NbBa3LiO6 (space group No. 167) by r²SCAN -> me* 1.10 m₀
Ag5Zn3 (space group P2/m) by HSE03 -> DOS within ~0.2 eV of EF 0.237 states/eV per atom
Al2Cu2Ca (space group No. 139) by r²SCAN -> reflectance trough wavelength 670 nm, minimum reflectance of the dip 64 %
silica (SiO2) (space group No. 9) by r²SCAN -> average Si vibrational frequency ωav 614 1/cm, average O vibrational frequency ωav 540 1/cm
FePd6Al (space group Cmmm) by r²SCAN (remark: metallic, and in good metals electrons carry most of the heat) -> bulk/shear modulus ratio 3.06, longitudinal sound velocity 4.94 km s⁻¹, vt 2.36 km s⁻¹, vm 2.65 km s⁻¹, Debye temp. 323 K, minimum lattice thermal conductivity κ_min 0.90 W/m-K
Al7Cu4Y3 (space group No. 12) by r²SCAN -> 4d-projected local density of states at the Fermi level per eV per yttrium atom 0.73, 3d-projected local density of states at the Fermi level per eV per copper atom 0.095, 3p-projected local density of states at the Fermi level per eV per aluminum atom 0.25
Mn4TiSc (space group No. 160), (10-17)-oriented surface by r²SCAN -> surface energy γ 1.94 J/m^2
Pd6ZrY (space group No. 123) by r²SCAN -> r2SCAN resistivity of a square wire of width 8 nm at room temperature, including any spin-orbit correction 13.5 uOhm cm, electron transport relaxation time τtr at room temperature (Drude model, r2SCAN, incl. any SOC correction) 48.9 fs, Ziman resistivity ρe-ph at T = 77 K (r²SCAN plus SOC correction, if any) 0.96 uOhm cm, unscreened plasma frequency (r2SCAN, spin-orbit corrected where applicable) 4.02 eV, temperature coefficient of the phonon-limited resistivity at room temperature 0.360 % per K, resistivity anisotropy ρ_max/ρ_min (r2SCAN, with any spin-orbit correction) 1.12
SnHgCuAgS4 (space group No. 82) by r²SCAN -> phonon mean free path at which the normalized cumulative κL reaches 0.5 (BTE with r2SCAN, T = 300 K) 30.3 nm, 4ph scattering rate Γ_4ph normalised by the total rate for heat-carrying modes at room temperature (BTE with r2SCAN force constants) 32.5 %
CuEu (space group No. 221) by r²SCAN+U -> average spin moment per Eu atom including induced moments 7.54 μB
Sr2Pt4GaSi3 (space group P-4m2) by r²SCAN -> ε″ (interband, 0.5 eV) 86, ε″ (interband, 0.75 eV) 46, ε″ (interband, 1 eV) 42, ε″ (interband, 1.25 eV) 27, ε″ (interband, 1.5 eV) 21, ε″ (interband, 2 eV) 14
WMgSrRaO6 (space group No. 216) by r²SCAN -> density-of-states mass of conduction electrons 3.1 m₀, electron effective density of states (Nc) at room temperature 1.3e+20 cm^-3, energy separation to the next conduction band 0.70 eV, hole effective mass mh* 2.3 m₀, density-of-states mass md* for holes 7.7 m₀, hole effective density of states (Nv) at room temperature 5.4e+20 cm^-3
Ni2CoHf2MgSb2As (space group No. 156) by r²SCAN -> mean atomic volume 17.7 Å3/atom
Ni3Pt in contact with a-HfSiO4 by r²SCAN (remark: a learned potential made the glass; this method failed a lab check: effective work function on HfO₂) -> effective work function 4.73 eV
Co4GeN (space group No. 15) by r²SCAN -> density of states at the Fermi energy 0.49 per eV per atom
V4SiC3 (space group No. 194) by r²SCAN (remark: metallic, and in good metals electrons carry most of the heat) -> bulk/shear modulus ratio 1.64, longitudinal sound velocity 9.12 km s⁻¹, vt 5.29 km s⁻¹, vm 5.87 km s⁻¹, Debye temp. 809 K, minimum lattice thermal conductivity κ_min 2.3 W/m-K
MnH2F4 (space group No. 70) by HSE -> theoretical minimum vertical gap between the valence and conduction bands 6.65 eV
Ti5ZnIn4 (space group P4/mmm) by r²SCAN -> average imaginary part of the interband relative permittivity (800–2500 nm) 29
C4H16B2N2 (space group P-1) by r²SCAN+rVV10 -> mean Bader basin volume V_Bader of C 8.8 Å³, mean Bader basin volume V_Bader of H 7.6 Å³, mean Bader basin volume V_Bader of B 2.6 Å³, mean Bader basin volume V_Bader of N 9.8 Å³
MnK2Se2 (space group No. 72) by r²SCAN+rVV10 -> mean Bader basin volume V_Bader of K 22.7 Å³, mean Bader basin volume V_Bader of Mn 14.0 Å³, mean Bader basin volume V_Bader of Se 43.6 Å³
BaPdS2 (space group Cmcm) by DD-r²SCANH with spin-orbit coupling -> theoretical E_gap 1.30 eV
MgAl2Se4 (space group R-3m), at 300 K by r²SCAN+rVV10 -> lattice contribution to the thermal conductivity parallel to a 16 W/m-K, lattice thermal conductivity κl in the b direction 16 W/m-K, κph ∥ c 2.1 W/m-K
IrSiO4 (space group P1) by r²SCAN -> ρ_calc 6.71 g cm⁻³, signed distance to the hull of all other phases (positive above) 79 meV atom⁻¹, cohesive energy 5.76 eV atom⁻¹, density of states at the Fermi level 0.21 per eV per atom
Ti3SrBa2O9 (space group No. 38), biaxially strained by -1.5% in the (010) plane by GGA-PBEsol -> theoretical minimum vertical band gap 2.317 eV
K2CoBr4 (space group P21/m) by HSE -> maximum absolute site-projected moment within Co spheres 2.60 μB
Pt2PdHf (space group No. 123) by r²SCAN -> mean Bader basin volume V_Bader of Hf 11.7 Å³, mean Bader basin volume V_Bader of Pd 15.5 Å³, mean Bader basin volume V_Bader of Pt 18.4 Å³
ReRbCl4 (space group No. 63) by r²SCAN+rVV10 shifted to the HSE06 gap -> theoretical offset of the absorption onset above the band gap 0.03 eV, threshold energy for direct absorption of 10 per micrometer 1.80 eV, direct absorption coefficient at 589 nm 0.34 per μm, η_max of an ideal 0.5 μm thick solar cell (direct transitions only) 20.0 %
C5H3Br2N (space group No. 62) by r²SCAN+rVV10 -> mean Bader basin volume V_Bader of C 9.8 Å³, mean Bader basin volume V_Bader of H 5.8 Å³, mean Bader basin volume V_Bader of N 14.6 Å³, mean Bader basin volume V_Bader of Br 35.9 Å³
cesium nickel bromide (CsNiBr3) (space group No. 194) by r²SCAN+U+rVV10 -> distance to the convex hull 0.0 meV atom⁻¹, ρ_calc 4.78 g cm⁻³
copper nitride (Cu3N) (space group No. 221) by RPBE -> ΔHf 0.34 eV atom⁻¹ [observed: formation enthalpy = 75 kJ/mol, or 0.194 eV/atom (298 K)]
CuGa2 contact on β-Ga2O3(010) by r²SCAN -> interfacial energy 1.36 J/m^2
Ni2ZrP2 (space group No. 139), biaxially strained by +1% in the (100) plane by optB86b-vdW -> mean atomic volume 13.2 Å3/atom